Calculated properties

Calculations on chalcopyrite magnesium germanium phosphide with r2SCAN yield a volume per atom of 22.1 Å3/atom. With r2SCAN with HSE06 band edges, we obtain for As$_{Si}$ in hexagonal tungsten disilicide (in the growth that favours it most) (remark: further charges may be stable) an E$_{form}$ at the VBM (q = +1) of 1.75 eV and an E$_{form}$ at the VBM (q = 0) of 2.18 eV. Calculations on the Mössbauer signal from 119Sn nuclei in BaAuSn [Imm2, no. 44] with r2SCAN yield a Sn Mössbauer isomer shift with respect to CaSnO$_3$ or SnO$_2$ of 2.05 mm/s, a Sn quadrupole splitting of -0.90 mm/s, an electric field gradient V$_{zz}$ at Sn of 10.9 ×10²¹ V/m² and an EFG asymmetry parameter η at the Sn site of 0.07. With r2SCAN, we obtain for BaTaVO$_6$ [P3, no. 143] a static ε$_r$ of 18.9. Calculations on La2RhIrAs2O2 [P-4m2] with r2SCAN yield a number of 5d electrons per lanthanum atom in filled states of 1.4, a La 5d-band center vs. E$_F$ (occupied states) of -4.59 eV, a number of 4f electrons per lanthanum atom in filled states of 0.2, a La 4f-band center vs. E$_F$ (occupied states) of -3.66 eV, a number of 4d electrons per rhodium atom in filled states of 8.2 and a Rh 4d-band center vs. E$_F$ (occupied states) of -3.53 eV. With r2SCAN+rVV10 and r2SCAN, we obtain for ordered Sn$_{0.5}$Ge$_{0.5}$S [Pmn2$_1$, no. 31] a Fröhlich polaron constant α of conduction electrons of 0.514, an E$_b$ (electron polaron) of 18 meV, a polaron mass for electrons of 0.39 m₀, a hole Fröhlich parameter α$_h$ of 0.581, a hole-polaron binding energy E$_b$ of 20 meV and a polaronic hole mass of 0.46 m₀. Calculations on V$_{Sc}$ in Sc$_6$TeO$_{12}$ [R$\bar{3}$, no. 148] with r2SCAN with HSE06 band edges (remark: further charges may be stable) yield a transition level ε(0/−) measured from the VBM of 1.82 eV, a transition level ε(0/−) measured down from the CBM of 3.58 eV, a transition level ε(−/3−) measured from the VBM of 1.84 eV and a transition level ε(−/3−) measured down from the CBM of 3.57 eV. With r2SCAN+rVV10 shifted to the HSE06 gap, we obtain for K$_2$PtTeS [Imm2, no. 44] a refractive index n (λ → ∞) of 2.43, a high-frequency dielectric constant of 5.89, an index of refraction at 589 nm of 2.68, an optical birefringence (λ → ∞) of 0.727, a 589 nm birefringence of 1.027 and an E$_{onset}$ (direct absorption, α = 1/μm) of 2.66 eV. Calculations on ScNb$_3$Sn$_2$C$_2$ [P3m1, no. 156] with r2SCAN yield a Sc 3d PDOS at E$_F$ (states/eV/Sc atom) of 0.43, a Nb 4d PDOS at E$_F$ (states/eV/Nb atom) of 0.64, a Sn 5s PDOS at E$_F$ (states/eV/Sn atom) of 0.050, a Sn 5p PDOS at E$_F$ (states/eV/Sn atom) of 0.24 and a C 2p PDOS at E$_F$ (states/eV/C atom) of 0.097. With HSE06+D3, we obtain for an atomically thin sheet of LiH$_2$N [C2/c, no. 15] (2 layers) a theoretical VBM–CBM gap of 4.09 eV. Calculations on CaScCu$_2$Si$_2$ [P$\bar{3}$m1, no. 164] with r2SCAN yield an ε$_2$ at 0.5 eV excluding the intraband (Drude) term of 18, an ε$_2$ at 0.75 eV excluding the intraband (Drude) term of 7.7, an ε$_2$ at 1 eV excluding the intraband (Drude) term of 8.2, an ε$_2$ at 1.25 eV excluding the intraband (Drude) term of 17, an ε$_2$ at 1.5 eV excluding the intraband (Drude) term of 19 and an ε$_2$ at 2 eV excluding the intraband (Drude) term of 22. With r2SCAN, we obtain for Ca2ZnZrS5 [Cmc21] a high-frequency dielectric constant of 6.32, an ionic part of the relative permittivity of 18.0, a refractive index n of 2.51, a refractive index anisotropy (Δn) of 0.211, an optical reflectivity at photon energies below E$_g$ of 0.186 and an α$_e$ of 29.5 Å³ per formula unit. Calculations on Ta$_2$AlC [R3m, no. 160] with r2SCAN yield an electric field gradient V$_{zz}$ at Al of -4.00 ×10²¹ V/m², an EFG asymmetry parameter η at the Al site of 0.00, a modulus of the aluminum nuclear quadrupole coupling e²Qq/h of 14.2 MHz, a highest Al NQR frequency of 4.26 MHz, an electric field gradient V$_{zz}$ at C of 0.25 ×10²¹ V/m² and an EFG asymmetry parameter η at the C site of 0.00. Calculations on the Y$_5$Ga$_3$ (001) surface [P4/ncc, no. 130] (Ga termination above 4 Y) with r2SCAN yield an outward shift δz of outer Ga atoms with respect to mid-slab of -0.48 Å. Calculations on ordered Cs$_{0.25}$Rb$_{0.75}$F$_2$ [Immm, no. 71] with HISS+SOC (remark: doubtful: the average over energy may be far from the value at the Fermi level itself, and can even change the other way) yield a density of electronic states g(E) within roughly 0.4 eV on either side of the Fermi level of 0.693 states/eV per atom. With HSE06, we obtain for the Hf$_2$TiVN$_4$ (11$\bar{2}$0) surface [R$\bar{3}$m, no. 166] (7.7 Å film) (remark: doubtful: it includes the strain energy of another functional's geometry) a surface energy σ of 2.44 J m-2. Calculations on CaCu$_3$Al$_2$ [P6/mmm, no. 191] with r2SCAN yield a minimum Cu–Al interatomic distance of 2.51 Å and a minimum Ca–Al interatomic distance of 3.05 Å. With r2SCAN+rVV10, we obtain for R$\bar{3}$m Bi$_2$Te$_3$(0001) on top of Pm$\bar{3}$m SrTiO$_3$(110) a W$_{sep}$ of 0.322 J m-2, a minimum distance across the interface d$_{min}$ of 3.20 Å and a dipole potential step across the interface of 0.0422 eV. With r2SCAN, we obtain for La3AgZn3 [Imm2] an ε$_2$ at 0.5 eV excluding the intraband (Drude) term of 96, an ε$_2$ at 0.75 eV excluding the intraband (Drude) term of 65, an ε$_2$ at 1 eV excluding the intraband (Drude) term of 51, an ε$_2$ at 1.25 eV excluding the intraband (Drude) term of 36, an ε$_2$ at 1.5 eV excluding the intraband (Drude) term of 28 and an ε$_2$ at 2 eV excluding the intraband (Drude) term of 16. Calculations on Sb substituting for Sn in YRh2Sn [P63/mmc] (1 in 8) with HSE12 yield a density of electronic states g(E) within roughly 0.4 eV on either side of the Fermi level of 0.437 states/eV per atom. Calculations on CaMgInSiAs [P3m1, no. 156] with r2SCAN yield a net magnetic moment μ of 0.00 μ_B/atom. With r2SCAN, we obtain for Co$_2$TaAl [P4/mmm, no. 123] a transport spin polarisation P$_t$ (negative for minority spin) of 84 %, a smallest principal plasma frequency of 3.63 eV, a largest plasma energy ħω_p along any direction of 4.32 eV, a product of bulk resistivity and electron mean free path of 16.1 10⁻¹⁶ Ω m², a ρλ figure of merit along the optimum axis of 13.3 10⁻¹⁶ Ω m² and a resistivity times electron mean free path along the axis where the product is largest of 17.9 10⁻¹⁶ Ω m². With r2SCAN+rVV10, we obtain for C$_{12}$H$_4$F$_4$I$_2$N$_2$ [P$\bar{1}$, no. 2] a number of 5p electrons per iodine atom in filled states of 4.8, a band center ε_5p − E$_{VBM}$ of occupied I states of -1.60 eV, a number of 2p electrons per fluorine atom in filled states of 5.2 and a band center ε_2p − E$_{VBM}$ of occupied F states of -6.26 eV. Calculations on zinc silicate-III [Pnma, no. 62] with r2SCAN yield a Fröhlich α$_e$ of 1.65, a large electron polaron binding energy of 110.9 meV, a phonon-renormalised electron mass (Fröhlich polaron) of 0.514 m₀, a hole Fröhlich coupling constant α of 3.80 and a Fröhlich polaron binding energy for holes of 263.9 meV.